Calculated properties

La4As2S9 in Pbcn; r2SCAN+rVV10 shifted to the HSE06 gap; onset of direct absorption at 1 per μm: 3.10 eV; calculated onset above band gap: 0.22 eV; onset of direct absorption at 10 per μm: 3.41 eV; direct absorption at 589 nm: 0.00 per μm; efficiency of an ideal solar cell 0.5 μm thick by direct absorption: 3.5 %
Y2Pt4Zn3Ga in P-4m2; DFT-r2SCAN; plasma frequency: 4.93 eV; rms Fermi velocity: 6.07 ×10⁵ m/s; resistivity times mean free path: 12.8 ×10⁻¹⁶ Ω m²; lowest plasma frequency: 4.48 eV; highest plasma frequency: 5.13 eV; resistivity times mean free path along best axis: 11.2 ×10⁻¹⁶ Ω m²
Cs2SeN2 in R-3m; PET-MAD-S 1.6+D3(BJ) (machine-learned potential) (remark: without LO-TO splitting); highest zone-center phonon frequency: 2324 cm⁻¹
Li2PtIn in F-43m, (221) surface; DFT-PBEsol; surface energy: 0.97 J/m²
ZnEuAsF in P4/nmm, at 300 K; DFT-r2SCAN; lattice thermal conductivity: 4.0 W/(m K); isotopically pure lattice thermal conductivity: 4.1 W/(m K); lattice thermal conductivity in 100 nm grains: 2.8 W/(m K); lattice thermal diffusivity: 1.9 mm²/s; isochoric heat capacity: 2.11 MJ/(m³ K); heat capacity weighted anharmonic linewidth percent of frequency: 2.1
L12 RhMn3; DFT-r2SCAN; unscreened plasma energy of free electrons: 3.86 eV; lowest plasmon: 11.19 eV; sunlight absorbed by an opaque piece: 41 %; daylight through a 10 nm film: 16 %; mean interband ε2 from 800 to 2500 nm: 28
amorphous Si0.05C0.84H0.11 (mass density 2.723 g cm⁻³); r2SCAN+rVV10 (remark: a learned potential made the glass); harmonic heat capacity (100 K): 0.104 J/(g K); harmonic heat capacity (150 K): 0.242 J/(g K); harmonic heat capacity (200 K): 0.405 J/(g K); harmonic heat capacity (250 K): 0.575 J/(g K); harmonic heat capacity (300 K): 0.741 J/(g K); harmonic heat capacity (400 K): 1.03 J/(g K)
Zr2BiP in R3m; DFT-r2SCAN; elastic constant (C11): 180 GPa; elastic constant (C12): 61.7 GPa; elastic constant (C13): 84.0 GPa; elastic constant (C33): 192 GPa; elastic constant (C44): 92.7 GPa; elastic constant (C14): -15.1 GPa
tantalum selenide Ta5Se2 in I4/mmm; optB86b-vdW; net magnetic moment: 0.00 μB per atom
Cu2BiYO2Se2 in P4mm; r2SCAN shifted to the HSE06 gap; refractive index at 589 nm (across c): 3.26; refractive index at 589 nm (along c): 3.29
Cs4Cl3Br in I4/mmm; MACE-MPA-0 (machine-learned potential) (remark: without LO-TO splitting); highest zone-center phonon frequency: 113 cm⁻¹
Mg2Zn2In in P4/mbm; DFT-r2SCAN; volume: 19.5 Å³ per atom